Ca4In3Si [Pmm2] by r2SCAN -> Ca 3d partial density of states at the Fermi level per eV per Ca atom 0.35, In 5s partial density of states at the Fermi level per eV per In atom 0.023, In 5p partial density of states at the Fermi level per eV per In atom 0.66, Si 3p partial density of states at the Fermi level per eV per Si atom 0.29